Simulation summary

Formula, Symmetry, Case, Functional, Result
Ga3Al3P2As4, P3m1, -, DFT-LDA, calculated max. energy gap near EF 0.858 eV; calculated HOMO-LUMO energy gap ΔEHL 0.858 eV
In2Al3As5, Cm, "neutral arsenic vacancy (V_As) (site 4 of 5), 30-atom cell", LAK, calculated max. energy gap near EF 0.939 eV; calculated HOMO-LUMO energy gap ΔEHL 0.000 eV
Bi2Sb2SeTe2S3, -, "silicon substituting for antimony (Si_Sb) (3-fold site) in a sheet, 25% Si", HSE06@PBE, calculated max. energy gap near EF 0.507 eV; calculated HOMO-LUMO energy gap ΔEHL 0.507 eV; total spin moment ms of the cell 0.988 Bohr magnetons; highest spin magnetic moment among all atomic sites 0.162 Bohr magnetons
LiLa4AuO8, Cmmm, "barium substituting for lanthanum (Ba_La) (site 2 of 2), 1 in 8", MS2, calculated max. energy gap near EF 2.043 eV; calculated HOMO-LUMO energy gap ΔEHL 0.000 eV